formula & symmetry & functional & remark & result \\
\hline
FrTlIBr & P2/m & PET-MAD-S 1.6 (machine-learned potential) & doubtful: it relaxed to a cell whose proportions differ from the given one's by over 8% & unit cell volume (8 atoms) 381.6 Å³ \\
trigonal Ti2N & P-3m1 & MACE-MPA-0 (machine-learned potential) & - & unit cell volume (3 atoms) 37.23 Å³ \\
InAl4Sb5 & R3m & PET-OMat-S (machine-learned potential) & - & unit cell volume (hexagonal axes) 942.3 Å³; number of atoms in the cell 30 \\
SrYZn2Ga2 & P-3m1 & LDA & - & unit cell volume 125.3 Å³; number of formula units Z 1 \\
orthorhombic Hg3SnSe2Te2 & Pmmm & PET-MAD-S 1.6 (machine-learned potential) & - & unit cell volume (Z = 1) 215.6 Å³; volume per atom 26.95 Å³ \\
tetragonal ScZr4TiGe4 & P4/m & r²SCAN+SOC & - & unit cell volume (10 atoms) 190.1 Å³ \\
tetragonal Nb2Co & I4/mcm & r2SCAN & - & unit cell volume (Z = 4) 184.8 Å³ \\
In2Te5(I) & - & HSE06+D3(BJ) & - & unit cell volume 905.2 Å³; number of formula units Z 4 \\
cubic Ba2ZnUO6 & Fm-3m & HSEsol & - & unit cell volume (Z = 4) 573.2 Å³ \\
tetragonal MgBeZn2S4 & I-42m & r2SCAN & - & unit cell volume 301.3 Å³; number of formula units Z 2; volume per atom 18.83 Å³ \\
Rh4AgZnGa2 & P4/mmm & r2SCAN & - & unit cell volume 111.6 Å³; number of formula units Z 1; volume per atom 13.95 Å³ \\
orthorhombic Cs2NaPbP2 & Ibam & r²SCAN+rVV10 & - & unit cell volume (Z = 4) 779.5 Å³ \\
Zr3Sc2Zn & P4/mmm & BEEF-vdW & - & unit cell volume (Z = 1) 131.9 Å³ \\
orthorhombic Pd3Ag3Sn2 & Pmm2 & PBEsol & - & unit cell volume 133.9 Å³; number of atoms in the cell 8 \\
dolomite-type SrSn(BO3)2 & - & r²SCAN+rVV10 & - & unit cell volume (hexagonal axes) 353.7 Å³; number of atoms in the cell 30 \\
Heusler Co2MnGa & Fm-3m & PET-OMat-S (machine-learned potential) & - & unit cell volume 184.3 Å³; number of atoms in the cell 16 \\